{"formula": "TaOCl2 (tantalum oxide dichloride)", "sg": "C2/m, monoclinic", "xc": "r²SCAN+rVV10", "Ta–O nearest-neighbor distance [Å]": 1.92, "Ta–Cl nearest-neighbor distance [Å]": 2.43}
{"formula": "Mn2OCl2", "sg": "Fddd, orthorhombic", "xc": "r²SCAN+U", "Mn–O nearest-neighbor distance [Å]": 2.06, "Mn–Cl nearest-neighbor distance [Å]": 2.57}
{"formula": "Y(SH)2I", "sg": "P21/m", "xc": "r²SCAN+rVV10", "H–S nearest-neighbor distance [Å]": 1.35, "Y–S nearest-neighbor distance [Å]": 2.81, "H–I nearest-neighbor distance [Å]": 2.92}
{"formula": "BaCrO4 (barium chromate)", "sg": "I4_1/a, tetragonal", "xc": "r2SCAN", "Cr–O nearest-neighbor distance [Å]": 1.64, "Ba–O nearest-neighbor distance [Å]": 2.77}
{"formula": "Hf3VMn8", "sg": "P3m1", "xc": "r2SCAN", "shortest Mn–Mn distance [Å]": 2.48, "Hf–Mn nearest-neighbor distance [Å]": 2.91, "Hf–V nearest-neighbor distance [Å]": 2.93}
{"formula": "CrN", "sg": "P-6m2", "xc": "r2SCAN", "Cr–N nearest-neighbor distance [Å]": 2.05}
{"formula": "EuNb8O14", "sg": "Pbam, orthorhombic", "xc": "r2SCAN", "Nb–O nearest-neighbor distance [Å]": 1.94, "Eu–O nearest-neighbor distance [Å]": 2.66}
{"formula": "MgMoRh2", "sg": "P4/mmm, tetragonal", "xc": "r2SCAN", "Mo–Rh nearest-neighbor distance [Å]": 2.68, "Mg–Rh nearest-neighbor distance [Å]": 2.72}
{"formula": "NaLi2(NH)(NH2)", "sg": "Pm, monoclinic", "xc": "r2SCAN", "N–H nearest-neighbor distance [Å]": 1.02, "Li–N nearest-neighbor distance [Å]": 1.96, "Na–N nearest-neighbor distance [Å]": 2.58}
{"formula": "La2Ir3PdSb4", "sg": "P-4m2, tetragonal", "xc": "r2SCAN", "Ir–Sb nearest-neighbor distance [Å]": 2.60, "Pd–Sb nearest-neighbor distance [Å]": 2.68, "La–Ir nearest-neighbor distance [Å]": 3.45}
{"formula": "CuAsSe2", "sg": "Pnma, orthorhombic", "xc": "r²SCAN+rVV10", "Cu–Se nearest-neighbor distance [Å]": 2.37, "As–Se nearest-neighbor distance [Å]": 2.40}
{"formula": "Sr2YAg2", "sg": "P4/mbm, tetragonal", "xc": "r2SCAN", "shortest Ag–Ag distance [Å]": 2.92, "Y–Ag nearest-neighbor distance [Å]": 3.21, "Sr–Ag nearest-neighbor distance [Å]": 3.33}
{"formula": "Ag5Si2S7", "sg": "Cc, monoclinic", "xc": "r2SCAN", "Si–S nearest-neighbor distance [Å]": 2.10, "Ag–S nearest-neighbor distance [Å]": 2.48}
{"formula": "Rh2ZnGa", "sg": "P4/mmm, tetragonal", "xc": "r2SCAN", "Rh–Ga nearest-neighbor distance [Å]": 2.59, "Rh–Zn nearest-neighbor distance [Å]": 2.59}
{"formula": "CuGa2O4 (copper(II) gallate)", "sg": "I4_1/amd, tetragonal", "xc": "r2SCAN", "Cu–O nearest-neighbor distance [Å]": 1.97, "Ga–O nearest-neighbor distance [Å]": 1.98}
{"formula": "LiBiMnCl6", "sg": "P-31c, trigonal", "xc": "r²SCAN+U+rVV10", "Mn–Cl nearest-neighbor distance [Å]": 2.54, "Li–Cl nearest-neighbor distance [Å]": 2.63, "Bi–Cl nearest-neighbor distance [Å]": 2.72}
{"formula": "FrLa2CuS4", "sg": "Cmcm, orthorhombic", "xc": "r²SCAN+rVV10", "Cu–S nearest-neighbor distance [Å]": 2.34, "La–S nearest-neighbor distance [Å]": 2.80, "Fr–S nearest-neighbor distance [Å]": 3.49}
{"formula": "SrRhPdGa2", "sg": "P4/nmm", "xc": "r2SCAN", "Rh–Ga nearest-neighbor distance [Å]": 2.50, "Pd–Ga nearest-neighbor distance [Å]": 2.55, "Sr–Pd nearest-neighbor distance [Å]": 3.32}
{"formula": "Ca4P2Te", "sg": "I-42d, tetragonal", "xc": "r²SCAN+rVV10", "Ca–P nearest-neighbor distance [Å]": 2.84, "Ca–Te nearest-neighbor distance [Å]": 3.07}
{"formula": "Co4Ni15Ir", "sg": "P4/mmm, tetragonal", "xc": "r2SCAN", "Co–Ni nearest-neighbor distance [Å]": 2.45, "shortest Ni–Ni distance [Å]": 2.45, "Ni–Ir nearest-neighbor distance [Å]": 2.51}
{"formula": "BaV8O21", "sg": "P-1, triclinic", "xc": "r2SCAN", "V–O nearest-neighbor distance [Å]": 1.57, "Ba–O nearest-neighbor distance [Å]": 2.78}
{"formula": "MnS2", "sg": "Pmn21", "xc": "r²SCAN+rVV10", "Mn–S nearest-neighbor distance [Å]": 2.33}
{"formula": "Rb3BaMg2H9", "sg": "P-3m1, trigonal", "xc": "r2SCAN", "Mg–H nearest-neighbor distance [Å]": 1.94, "Ba–H nearest-neighbor distance [Å]": 2.55, "Rb–H nearest-neighbor distance [Å]": 2.88}
{"formula": "Ba8SbP3I4", "sg": "R-3m, rhombohedral", "xc": "r²SCAN+rVV10", "Ba–P nearest-neighbor distance [Å]": 3.21, "Ba–Sb nearest-neighbor distance [Å]": 3.34, "Ba–I nearest-neighbor distance [Å]": 3.61}
{"formula": "Cs3AmSb2O6", "sg": "P-3m1, trigonal", "xc": "r2SCAN", "Sb–O nearest-neighbor distance [Å]": 1.94, "Am–O nearest-neighbor distance [Å]": 2.37, "Cs–O nearest-neighbor distance [Å]": 3.18}
{"formula": "Th3Pd4", "sg": "R-3", "xc": "r2SCAN", "shortest Pd–Pd distance [Å]": 2.88, "Th–Pd nearest-neighbor distance [Å]": 2.88}
{"formula": "C20H18I2N2O6Pd", "sg": "P-1, triclinic", "xc": "r²SCAN+rVV10", "H–O nearest-neighbor distance [Å]": 1.00, "H–C nearest-neighbor distance [Å]": 1.08, "N–C nearest-neighbor distance [Å]": 1.16, "C–O nearest-neighbor distance [Å]": 1.22, "shortest C–C distance [Å]": 1.38, "Pd–C nearest-neighbor distance [Å]": 1.94}
{"formula": "Mg3Zr2Ga3", "sg": "Pmmm, orthorhombic", "xc": "r2SCAN", "Zr–Ga nearest-neighbor distance [Å]": 2.88, "Mg–Ga nearest-neighbor distance [Å]": 2.93, "shortest Mg–Mg distance [Å]": 2.93}
{"formula": "Fe4Te3Se", "sg": "C2, monoclinic", "xc": "r²SCAN+rVV10", "Fe–Se nearest-neighbor distance [Å]": 2.43, "Fe–Te nearest-neighbor distance [Å]": 2.60}
{"formula": "Na2CaZnBi2", "sg": "Pmc2_1, orthorhombic", "xc": "r²SCAN+rVV10", "Zn–Bi nearest-neighbor distance [Å]": 2.80, "Na–Bi nearest-neighbor distance [Å]": 3.09, "Ca–Bi nearest-neighbor distance [Å]": 3.23}
{"formula": "KGaNpO5", "sg": "C2/c, monoclinic", "xc": "r2SCAN", "Ga–O nearest-neighbor distance [Å]": 1.85, "Np–O nearest-neighbor distance [Å]": 2.05, "K–O nearest-neighbor distance [Å]": 2.58}
{"formula": "ZrIr3Al2", "sg": "P4/mmm, tetragonal", "xc": "r2SCAN", "Ir–Al nearest-neighbor distance [Å]": 2.58, "Zr–Ir nearest-neighbor distance [Å]": 2.88}